Computed values

- glassy Ge₃₃.₃₃O₆₆.₆₇ (at.%), Ge-site Mn, site-to-site average: HSE06 (remark: this method failed its lab check; a learned potential made the glass) effective correlation energy U_eff at q = 0 1.25 eV, effective correlation energy U_eff at q = -1 1.90 eV